Calculated properties

1. Fe3AlO6 [#146], uniaxially strained by +0.8% along [0001]: GGA-PBE mean transverse strain -0.204 %
2. BeZnS2 [#156], uniaxially strained by +1% along [0001]: GGA-PBEsol mean transverse strain -0.224 %
3. AlB2-type tantalum diboride [#191], uniaxially strained by -2.4% along [11-20]: GGA-PBEsol mean transverse strain 0.626 %